| compound | space group | method | result |
|---|---|---|---|
| YbGa₂Ge₃ | Cmc2₁ | DFT-r2SCAN | volume of the unit cell 1027 Å³; number of formula units Z 8; volume per atom 21.40 Å³ |
| MgNi₁₁ | C2/m | DFT-r2SCAN | volume of the unit cell (Z = 2) 261.4 Å³; volume per atom 10.89 Å³ |
| MgGeAs2 | I-42d | DFT-PBEsol | volume of the unit cell 394.8 Å³; number of atoms in the cell 16; volume per atom 24.67 Å³ |
| Sb₈S₆Te₅Se | Pm | MACE-MPA-0+D3(BJ) (machine-learned potential) | volume of the unit cell 570.1 Å³; number of formula units Z 1 |
| TaSnPt₂Te₈ | P2/m | r2SCAN+D3(BJ) | volume of the unit cell (Z = 1) 334.4 Å³ |
| CaZnGa₃ | I4̄m2 | DFT-PBEsol | volume of the unit cell 187.3 Å³; number of atoms in the cell 10; volume per atom 18.73 Å³ |
| CsLuTi₂O₆ | Amm2 | DFT-PBE | volume of the unit cell (20 atoms) 271.6 Å³ |
| La₂FeCoSn₂N₂ | P4̄m2 | MACE-MPA-0 (machine-learned potential) | volume of the unit cell (Z = 1) 143.7 Å³ |